Calculated properties

Hf4SiC2S (P-6m2)
functional: r2SCAN
ħω_p: 3.87 eV
vF,rms: 4.75 ×10⁵ m/s
ρ·λ: 16.4 ×10⁻¹⁶ Ω m²
ħω_p,min: 2.66 eV
Drude plasma energy (maximum over directions): 4.36 eV
resistivity × MFP along the best axis: 12.8 ×10⁻¹⁶ Ω m²